Computed values

compound  space group  functional  result
Pd2Te2SeS  No. 4  GGA-PBEsol  unit-cell volume 266.0 Å³; number of formula units Z 2
MnFe3CoNi  P4mm  MEAM (force field)  unit-cell volume (Z = 1) 70.04 Å³
Pb2ZrTiO6  Pmm2  r²SCAN  unit-cell volume (10 atoms) 138.0 Å³
TaMo2N3  No. 187  r²SCAN  unit-cell volume 122.8 Å³; number of formula units Z 2
Ba2La2O5  P4/mmm  MACE-MPA-0 (machine-learned potential)  unit-cell volume 187.0 Å³; number of atoms in the cell 9
PbCdTe2  No. 166  SevenNet-0 (machine-learned potential)  unit-cell volume (hexagonal axes) 382.8 Å³; number of formula units Z 3; volume per atom 31.90 Å³
Cs3Cu3Sb2  No. 166  r²SCAN+rVV10  unit-cell volume (hexagonal axes) 809.8 Å³; number of atoms in the cell 24
ScCl3  No. 148  MS2  unit-cell volume (hexagonal axes, Z = 6) 675.4 Å³